Computed values

With PET-OMat-S (machine-learned potential), we obtain for Pd2BaPAs in P4mm a cell volume (5 atoms) of 109.8 Å³.